Calculated properties

Q: What does r²SCAN give for hexagonal Sc6FeAl2 (space group P-62m)?
A: The Fe magnetic moment is -2.14 μ_B and the Al magnetic moment is -0.05 μ_B.

Task: estimate the r²SCAN result for monoclinic MgWS4 (space group P2/c) ((100) in-plane biaxial strain of -3%).
Answer: cell volume per atom 19.9 Å^3/atom

Q: What does r2SCAN+rVV10 give for rhombohedral Na3GdBr3Cl3 (space group R3)?
A: The ΔE_hull is 31 meV/atom, the E_coh is 3.73 eV atom⁻¹ and the mass per unit volume is 3.42 g/cm3.

Task: estimate the r²SCAN result for CoRuIr6 (space group P4/mmm).
Answer: C11 569 GPa, C12 231 GPa, C13 231 GPa, C33 564 GPa, C44 261 GPa and C66 268 GPa

Task: estimate the r²SCAN result for tetragonal SrCa2 (space group I4/mmm).
Answer: luminous transmittance T_lum for a 10 nm thin film 66 %, spectral width of the hyperbolic regime 0.00 eV and average interband dielectric loss factor ε″ over the 800–2500 nm band 19

Q: What does r2SCAN+SOC give for monoclinic Ta4V4GaGe3 (space group P2/m)?
A: The E_form is -0.29 eV atom⁻¹.

Task: estimate the r²SCAN result for triclinic CdSnGeAsP (space group P1).
Answer: E_form -0.05 eV atom⁻¹

Task: estimate the r²SCAN result for orthorhombic YNi2Zn10 (space group Cmcm).
Answer: density of states at the Fermi level 0.39 per eV per atom

Task: estimate the optB88-vdW result for tetragonal Cs2UO4 (space group I4/mmm) ((001) in-plane biaxial strain of +2.25%).
Answer: cell volume per atom 21.2 Å^3/atom

Task: estimate the HSE06 with spin–orbit coupling result for tetragonal Cs2PdI2Cl4 (space group I4/mmm).
Answer: undoped conductivity σ along lattice vector a divided by scattering time τ at 900 K 0.00066 ×10¹⁸ per Ω m s and intrinsic c-axis conductivity normalised by the relaxation time τ at 900 K 0.017 ×10¹⁸ per Ω m s

Q: What does r²SCAN give for W2CuNi (space group Pmm2)?
A: The mass per unit volume is 15.18 g/cm3, the mean distance to the closest neighbouring atom is 2.603 Å, the lattice parameter a is 2.649 Å, the length of lattice vector b is 4.312 Å, the lattice parameter c is 4.693 Å and the mean bond length between the Cu site and its 12 nearest neighbours is 2.659 Å.

Task: estimate the r²SCAN result for pseudobrookite MgTi2O5.
Answer: C11 331 GPa, C12 158 GPa, C13 112 GPa, C22 295 GPa, C23 93.7 GPa and C33 269 GPa

Q: What does OFR2 give for tetragonal HgGeSb2 (space group I-42d)?
A: The theoretical E_gap is 0.00 eV.

Q: What does r²SCAN give for D8m Mo5Si3?
A: The 1D u_rms(Mo) at 298 K is 0.056 Å and the 1D u_rms(Si) at 298 K is 0.064 Å.

Q: What does r²SCAN give for tetragonal ScZr2Rh (space group P4mm)?
A: The bulk modulus B is 104 GPa.

Task: estimate the GGA-PBEsol result for hexagonal Hf4ZnGaN2 (space group P-6m2) (uniaxial strain ε = +3% along [11-20]).
Answer: theoretical E_gap 0.00 eV

Task: estimate the DD-RSH-CAM result for a Te antisite on the Zn site in ZnTe.
Answer: E_ZPL (hole capture, initial charge -1) 1.67 eV and avg. phonon energy (h⁺ capture at q = -1) 9 meV

Q: What does r²SCAN give for tetragonal Ca4Ag3Ga (space group P4/mmm)?
A: The wavelength of the reflectance dip is 440 nm and the reflectivity at the dip is 45 %.

Q: What does r²SCAN give for monoclinic Ag3Mg2SnS6 (space group C2/m)?
A: The partial DOS of Ag 4d states at EF per eV and Ag atom is 0.46, the partial DOS of Sn 5s states at EF per eV and Sn atom is 0.016, the partial DOS of Sn 5p states at EF per eV and Sn atom is 0.034 and the partial DOS of S 3p states at EF per eV and S atom is 0.70.

Task: estimate the HSE result for a random alloy of Ga0.508In0.492P (space group F-43m).
Answer: theoretical fundamental gap including spin–orbit effects 1.95 eV and theoretical Eg bowing factor 0.70 eV
As measured, In0.492Ga0.508P (R3m) has a band gap of 1.81 eV (film, 298 K, direct, spontaneously ordered along [111], PL peak energy, photoluminescence peak).

Q: What does r²SCAN give for orthorhombic Sc6IrPd5 (space group Cmmm)?
A: The C11 is 190 GPa, the C12 is 91.9 GPa, the C13 is 107 GPa, the C22 is 189 GPa, the C23 is 107 GPa and the C33 is 172 GPa.

Q: What does r²SCAN give for monoclinic CdSbS2Br (space group C2/m)?
A: The Pugh's ductility index (B/G) is 1.71, the longitudinal sound velocity is 3.42 km s⁻¹, the vt is 1.96 km s⁻¹, the Debye-averaged speed of sound is 2.18 km s⁻¹, the ΘD is 221 K and the κL,min is 0.47 W/(m K).

Q: What does r²SCAN give for tetragonal Pd8As (space group I4/mmm)?
A: The Pd 4d electron count per atom (filled states) is 9.3, the occupied Pd 4d band centre relative to EF is -2.58 eV, the As 4s electron count per atom (filled states) is 1.7, the occupied As 4s band centre relative to EF is -11.37 eV, the As 4p electron count per atom (filled states) is 3.2 and the occupied As 4p band centre relative to EF is -4.89 eV.

Task: estimate the r2SCAN+rVV10 result for orthorhombic CsPuSeF2 (space group Cmcm).
Answer: modulus of the Pu atomic spin moment with SO coupling 4.02 μ_B and net spin moment with SOC 4.84 μB per formula unit

Q: What does vdW-DF2 give for rhombohedral BaSrPBr (space group R3m)?
A: The electron effective mass m* is 0.27 mₑ.

Q: What does r²SCAN give for a neutral vacancy on the Ti sublattice in full-Heusler Fe2TiSn (Ti-rich conditions) (remark: ends as Fe on Ti's site beside a vacancy of Fe)?
A: The E_f (unrelaxed) is 2.14 eV and the total moment difference (final − initial) is 0.1 μ_B.

Q: What does r2SCAN with spin–orbit coupling give for hexagonal K2SiF6 (space group P63mc)?
A: The SOC-induced valence-band spin splitting is 0.00 meV and the spin-splitting energy ΔE (CB) is 0.00 meV.

Q: What does HSE give for rhombohedral Cs4CdNi3F12 (space group R-3m)?
A: The theoretical E_gap is 5.90 eV.

Task: estimate the r2SCAN shifted to the HSE06 gap result for rhombohedral CsTl2GaF6 (space group R-3m).
Answer: static refractive index n(0) 1.63, optical permittivity ε_opt 2.67, index of refraction at 589 nm 1.66, zero-frequency electronic birefringence Δn(0) 0.008, birefringence (λ = 589 nm) 0.007 and constringence 37

Task: estimate the r²SCAN result for orthorhombic NaLa2PaN4 (space group Fmm2).
Answer: cell volume per atom 17.0 Å^3/atom

Task: estimate the r²SCAN result for monoclinic MgRuO4 (space group P2/c) (at a temperature of 300 K).
Answer: lattice heat conductivity 8.4 W/(m K), lattice thermal conductivity without isotope scattering 8.5 W/(m K), polycrystalline lattice thermal conductivity (100 nm grain size) 6.2 W/(m K), lattice thermal diffusivity (D_lat) 2.9 mm²/s, CV per unit volume 2.86 MJ/(m³ K) and anharmonic phonon line width in % of frequency (heat-capacity-weighted average) 1.9

Q: What does r2SCAN+U give for MnCrO4 (space group Cmcm)?
A: The magnitude of the Cr quadrupole coupling constant is 3.31 MHz and the maximum chromium nuclear quadrupole resonance (NQR) frequency is 1.65 MHz.